Computed values

r²SCAN gives SrRh₂Ga₂B (P4/mmm) a B 2p PDOS per atom integrated over occupied states of 2.3 and an occupied B 2p band centre relative to EF of -4.43 eV. r²SCAN gives Ga2SiO3 (Cmc21) a net magnetization of 0.00 Bohr magnetons per atom. r²SCAN predicts that K₂PtH₄ (P4₂/mnm) has a calculated minimum direct energy gap of 3.64 eV and a bandgap calculated with spin–orbit coupling (SOC) of 3.30 eV. r²SCAN predicts that orthorhombic perovskite CuSeO₃ has a formation energy from the elements of -0.77 eV per atom. Experiment gives CuSeO3 (phase not stated) a formation enthalpy of -386.9 kJ/mol (single crystal, 298.15 K, solution calorimetry). r²SCAN predicts that Pt2Ag5 (C2/m) has a formation energy from the elements of -0.01 eV per atom. r2SCAN+rVV10 gives Rb₂NaAsBr₆ (P2₁/c) an average partial charge on rubidium by Bader partitioning of 0.86 e, an average partial charge on sodium by Bader partitioning of 0.87 e, an average partial charge on arsenic by Bader partitioning of 1.09 e and an average partial charge on bromine by Bader partitioning of -0.61 e. r²SCAN predicts that MgGa₂SiN₄ (I-42m) has a hole effective mass in the Fröhlich model of 1.2 m₀ and a me* (Fröhlich model) of 0.28 m₀. r2SCAN+U gives Ca₂FeOsO₆ (Cm) a highest magnetic moment on any atom of 3.86 μ_B, a volume magnetization μ0M of 0.00 T and a min(E_non-FM) − EFM of -184 meV per magnetic atom.